Calculations on triclinic CsYIn₂BrCl₅ (P1, triclinic) with DFT-PBEsol yield a bulk modulus B_0 of 10 GPa.

With DFT-r2SCAN, we obtain for tetragonal Ti₄CrGa₃ (I4/mmm, tetragonal) a bulk modulus B_0 of 142 GPa.

With DFT-r2SCAN, we obtain for cubic TiBe₂ (Fd3̄m, cubic) a bulk modulus B_0 of 128 GPa.

Calculations on hexagonal Laves phase ScOs₂ with DFT-r2SCAN yield a bulk modulus B_0 of 252 GPa.

Calculations on Ge3C (R3m) with PET-OMAD-S (machine-learned potential) yield a bulk modulus B_0 of 95 GPa.

Calculations on tetragonal LaZn₂Al₂ (I4/mmm, tetragonal) with DFT-r2SCAN yield a bulk modulus B_0 of 81 GPa.

Calculations on monoclinic SnV(PO₄)₂ (P2₁/m, monoclinic) with r²SCAN+U yield a bulk modulus B_0 of 55 GPa.

With DFT (LDA), we obtain for rhombohedral PbZnS₂ (R3̄m, rhombohedral) a bulk modulus B_0 of 83 GPa.

Calculations on tetragonal La₂Rh₄CuGa₃ (P4̄m2, tetragonal) with DFT-r2SCAN yield a bulk modulus B_0 of 126 GPa.

Calculations on rhombohedral Na₄RuH₆ (R3̄c, rhombohedral) with DFT-r2SCAN yield a bulk modulus B_0 of 24 GPa.

Calculations on orthorhombic Y₄AsTe₃ (Cmmm, orthorhombic) with r²SCAN+rVV10 yield a bulk modulus B_0 of 69 GPa.

With DFT-r2SCAN, we obtain for tetragonal Ni₂RuZn (P4/mmm, tetragonal) a bulk modulus B_0 of 206 GPa.

Calculations on tetragonal La₂Mn₃FeGe₄ (P4̄m2, tetragonal) with DFT-r2SCAN yield a bulk modulus B_0 of 82 GPa.

With DFT-r2SCAN, we obtain for orthorhombic LaY₇Sc₂ (Immm, orthorhombic) a bulk modulus B_0 of 38 GPa.

Calculations on monoclinic YSe₃ (C2, monoclinic) with r²SCAN+rVV10 yield a bulk modulus B_0 of 35 GPa.

With DFT-r2SCAN, we obtain for monoclinic Ca₄AlP (P2/c, monoclinic) a bulk modulus B_0 of 27 GPa.

Calculations on tetragonal ErRh₂B₂C (I4/mmm, tetragonal) with DFT-r2SCAN yield a bulk modulus B_0 of 218 GPa.

Calculations on In2AlGaB2P6 (P1) with DFT-PBEsol yield a bulk modulus B_0 of 94 GPa.

With DFT-r2SCAN, we obtain for ZrMo2O8 (P-3m1) a bulk modulus B_0 of 29 GPa. Experiment gives ZrMo2O8 (α, P-31c) a bulk modulus of 17 GPa.

Calculations on triclinic MgV₂O₄ (P1̄, triclinic) with r²SCAN+U yield a bulk modulus B_0 of 149 GPa.

With r²SCAN+rVV10, we obtain for Bi4Te5S (Cm) a bulk modulus B_0 of 29 GPa.

With DFT-r2SCAN, we obtain for Fe2CoPt3 (Cmmm) a bulk modulus B_0 of 219 GPa.

Calculations on rhombohedral Ni₁₆Ag₃Sn₃As₇ (R3m, rhombohedral) with DFT-r2SCAN yield a bulk modulus B_0 of 148 GPa.

Calculations on tetragonal TaPt (P4/nmm, tetragonal) with EAM (force field) (remark: doubtful: it relaxed to a cell whose proportions differ from the given one's by over 8%) yield a bulk modulus B_0 of 191 GPa.

With DFT-r2SCAN, we obtain for orthorhombic MgMnVS₄ (Imm2, orthorhombic) a bulk modulus B_0 of 79 GPa.

With DFT-r2SCAN, we obtain for orthorhombic AgCu₂GaS₄ (Pmn2₁, orthorhombic) a bulk modulus B_0 of 79 GPa.

With DFT-r2SCAN, we obtain for cubic Ba₂MgIrO₆ (Fm3̄m, cubic) a bulk modulus B_0 of 134 GPa.

Calculations on monoclinic HfNbCoSi₂ (C2/m, monoclinic) with DFT-r2SCAN yield a bulk modulus B_0 of 189 GPa.

With DFT-r2SCAN, we obtain for rhombohedral CaAl₂GeO₆ (R3̄, rhombohedral) a bulk modulus B_0 of 135 GPa.

Calculations on Ir2AgSn4 (R-3m) with DFT-r2SCAN yield a bulk modulus B_0 of 100 GPa.

With r²SCAN+rVV10, we obtain for monoclinic AuGe₂Te₂ (C2/c, monoclinic) a bulk modulus B_0 of 51 GPa.

Calculations on sphene (CaTiSiO₅) (C2/c, monoclinic) (r2SCAN-optimized structure) with AFQMC, under hydrostatic pressure (remark: in a supercell of 16 atoms, carried to the infinite crystal by the RPA) yield a bulk modulus B_0 of 134 GPa. Experimentally, it has a bulk modulus of 131.4 GPa (titanite structure, A2/a, isothermal, high-pressure phase, fit to data above 3.6 GPa, K' fixed at 4, high-pressure X-ray diffraction).